| formula | space group | theory | result |
|---|---|---|---|
| Na3B5O9·H2O | Pca2_1, orthorhombic | r2SCAN shifted to the HSE06 gap | refractive index na at 589 nm 1.55; refractive index n along [010] at λ = 589 nm 1.55; nc(589 nm) 1.56 |
| Ca4Mg3FeSi8O24 | P1, triclinic | r2SCAN+U | elastic stiffness C45 1.4 GPa; elastic stiffness C46 -0.6 GPa; elastic stiffness C56 4.7 GPa |